With r2SCAN + spin-orbit coupling, we obtain for Cr4Ga2CN in P-3m1 an anisotropy constant K of 0.62 MJ/m³ and a magnetic anisotropy energy (MAE) of 0.090 meV per magnetic atom.

Calculations on ferric selenite in P63/m with vdW-DF-cx (remark: in its own antiferromagnetic order) yield a magnetic moment per atom of 0.0 μB/atom.

With DFT (r2SCAN), we obtain for Nd3Si2O8Cl in C2/c (at 300 K) a lattice thermal conductivity along the a axis within a single 100 nm grain of 1.3 W/(m K), a lattice thermal conductivity along the b axis within a single 100 nm grain of 1.4 W/(m K) and a grain-interior phonon thermal conductivity parallel to c at 100 nm grain size of 1.7 W/(m K).

With DFT (r2SCAN), we obtain for zirconia in P4/n a zirconium 4d occupation number per atom of 1.7, a DOS-weighted average of E − E_VBM over occupied Zr 4d states of -3.32 eV, an oxygen 2p occupation number per atom of 4.9 and a DOS-weighted average of E − E_VBM over occupied O 2p states of -2.29 eV.

With r2SCAN with HSE06 band edges, we obtain for InGaP2(001) covered by RhGa (remark: this method failed its lab check) an n-type Schottky barrier of 0.76 eV and a p-type Schottky barrier of 0.98 eV.

With r2SCAN+rVV10, we obtain for Li2PaI8 in C2/m a calculated band gap Eg of 0.0 eV.

Calculations on Mn2Cm2O7 in Fd-3m with r2SCAN+U yield a total magnetic moment of 20 μB per formula unit and a volume magnetization μ0M of 1.79 T.

With DFT (r2SCAN), we obtain for La6RhIr in P-31c a Vzz(La) of -8.13 ×10²¹ V/m², an EFG asymmetry parameter η at the La site of 0.47, an absolute value of the nuclear quadrupole coupling constant of lanthanum of 40.5 MHz, a frequency of the uppermost La NQR line of 8.48 MHz, a Vzz(Rh) of 0.38 ×10²¹ V/m² and an EFG asymmetry parameter η at the Rh site of 0.00.

With r2SCAN with HSE06 band edges, we obtain for substitutional Zn on the Ga site (Zn_Ga) in CuMg2GaSe4 in I-42m (remark: further charges may be stable) a 0–0 transition energy for electron capture starting from charge state 0 of 1.68 eV, a lattice relaxation energy for electron capture by the 0 charge state of 0.12 eV, a vertical emission energy for radiative electron capture by the 0 state of 1.56 eV and a 300 K emission peak width (FWHM) for capture of a CBM electron by the 0 charge state of 0.19 eV.

Calculations on Fe3Te2Se in Cmm2 with hybrid DFT (HSE06) yield a calculated band gap Eg of 1.1 eV.

Calculations on Ba4AgIn in C2/c with DFT (r2SCAN) yield a volume magnetization μ0M of 0.003 T.

With hybrid DFT (HSE06), we obtain for Ce2HfGeN5 in Cmc21 a maximum absolute local magnetic moment on Ce (atomic-sphere integration) of 0.86 Bohr magnetons.

With r2SCAN+rVV10, we obtain for VO3 in C2/m a magnetic moment per atom of 0.0 μB/atom.

With HISS, we obtain for MgV2Rh3 in P4/mmm (on the lattice of MgTi2Rh3) a magnetic moment per atom of 0.6 μB/atom.

With DFT-PBEsol, we obtain for SrRuP in P4/nmm (-1.6% (001) biaxial strain) a frequency of the lowest Γ-point optical mode (negative values denote imaginary frequencies) of 85.71 1/cm.

Calculations on substitutional Si on the Al site (Si_Al) in ordered AgAlTe1.5S0.5 in C2 with r2SCAN+rVV10 with HSE06 band edges yield a zero-phonon line for hole capture in charge state -1 of 1.41 eV, a reorganization energy for hole capture by the q = -1 defect of 0.60 eV, a PL band maximum ħω_max for radiative capture of a VBM hole in charge state -1 of 0.81 eV and a PL FWHM (300 K, hole capture, initial charge -1) of 0.42 eV.

With DFT (r2SCAN), we obtain for LaMg2In in P4/mmm a mean atomic volume of 27 A^3/atom.

Calculations on a (0001) film of Ru4Co (about 11 Å thick ({111} on the underlying cubic axes)) with DFT-PBEsol yield a mean density of states in a window of roughly ±0.2 eV centred on EF of 1.422 states/eV per atom, a degree of spin polarisation around EF of 1.93 % and a largest on-site spin moment of 1.355 Bohr magnetons.

With r2SCAN + spin-orbit coupling, we obtain for p-type transport in SrAg2GeSe4 in I222 (remark: The undoped crystal's own electrons and holes change the coefficient by 10 μV/K or more up to 10¹⁹ per cm³ at 600 K and up to 10¹⁹ at 900 K, and the second set's often at heavier doping and lower temperature too. Those values hang on the gap, and on giving electrons and holes the same relaxation time. r2SCAN usually makes a gap too narrow. HSE06 gives these bands a gap of 0.73 eV) a peak relaxation-time-normalized power factor at room temperature of 2.7 ×10¹⁰ W/(m K² s), a peak relaxation-time-normalized power factor at 600 K of 7.6 ×10¹⁰ W/(m K² s) and a peak relaxation-time-normalized power factor at 900 K of 13 ×10¹⁰ W/(m K² s).

With hybrid DFT (HSE06), we obtain for ordered YNi4Sn0.5Ge0.5 in Immm a mean atomic volume of 14 A^3/atom.

Calculations on cubic LaAlO3(110) contacted by ZrH2(101) with r2SCAN+rVV10 with HSE06 band edges (remark: this method failed a lab check: a barrier's change between two metals on one substrate) yield an n-type Schottky barrier of 0.60 eV and a p-type Schottky barrier of 4.27 eV.

Calculations on LaCoGaN in P4/nmm with DFT (r2SCAN) yield a gallium 4s occupation number per atom of 1.1, a DOS-weighted average of E − EF over occupied Ga 4s states of -6.86 eV, a gallium 4p occupation number per atom of 2.2, a DOS-weighted average of E − EF over occupied Ga 4p states of -3.32 eV, a nitrogen 2p occupation number per atom of 4.0 and a DOS-weighted average of E − EF over occupied N 2p states of -3.53 eV.

Calculations on KNa2AlF6 in R3 with DFT (r2SCAN) yield a magnetic moment per atom of 0.0 μB/atom.

With DFT (r2SCAN), we obtain for ordered Hg0.2Zn0.8Te in I-4 a shear modulus G of 23 GPa and an elastic modulus of 58 GPa.

Calculations on Li4Ni3SnO8 in C2/m with r2SCAN+U yield an electron effective mass for density of states calculations of 3.1 m₀, an effective density of states in the conduction band at room temperature of 1.3e+20 cm⁻³, a CB1–CB2 separation within the CBM spin channel of 0.23 eV, an energy distance to the bottom of the conduction band of opposite spin of 1.57 eV, a hole effective mass of 1.6 m₀ and a DOS effective mass m*_DOS (holes) of 1.4 m₀.

Calculations on the (131) surface of Hg5Cd12GeSe6S12 in Cm with r2SCAN+rVV10 yield an E_surf of 0.4 J/m^2.

Calculations on p-type transport in beta-aluminum fluoride with HSE06 + spin-orbit coupling yield a thermopower S with 1e+18 carriers/cm³ at 900 K of 854 uV/K, a thermopower S with 1e+19 carriers/cm³ at 900 K of 656 uV/K, a thermopower S with 1e+20 carriers/cm³ at 900 K of 458 uV/K and a thermopower S with 1e+21 carriers/cm³ at 900 K of 260 uV/K.

With DFT (r2SCAN), we obtain for La3MgIr2 in Ibam a reflectivity at 450 nm of 38 %, a reflectivity at 550 nm of 40 %, a reflectivity at 633 nm of 51 % and a reflectivity at 650 nm of 53 %.

With PBE0, we obtain for the Ca–Hf complex (Ca_Ga–Hf_Ga) in monoclinic gallium oxide a binding energy Eb (Ca_Ga^× + Hf_Ga^• -> (Ca_Ga-Hf_Ga)^•, positive = bound) of 0.27 eV and a binding energy Eb (Ca_Ga′ + Hf_Ga^• -> (Ca_Ga-Hf_Ga)^×, positive = bound) of 0.55 eV.

Calculations on Hf2TiNi3PdAs4 in Pm with DFT (r2SCAN) yield an average Bader charge of Hf of 1.68 e, an average Bader charge of Ti of 1.43 e, an average Bader charge of Ni of -0.18 e, an average Bader charge of Pd of -0.50 e and an average Bader charge of As of -0.94 e.

With DFT (LDA), we obtain for ordered Na0.5K0.5In0.5Ga0.5F3 in F-43m (remark: doubtful: the cell and its end members may not have kept one structure) an enthalpy of mixing ΔH_mix from the Fm-3m end members NaIn2GaF6 and NaK2GaF6 of -0.507 meV per atom.

Calculations on C14H32N2O8P2 in P-1 with r2SCAN + spin-orbit coupling yield a spin-splitting energy ΔE (VB) of 0.00 meV, a valence-band linear Rashba/Dresselhaus spin-splitting coefficient of 0.00 eV Å, a conduction-band spin splitting Δc of 0.00 meV and a spin-splitting coefficient α for conduction electrons of 0.00 eV Å.